DFT results

Co2AgCu2In (space group P-6m2) / PBEsol (remark: another spin order may be lower) / net moment: 2.67 μB/formula unit
S5Sb2Si (space group P2_1, no. 4) / r²SCAN+rVV10 / net moment: 0.00 μB/formula unit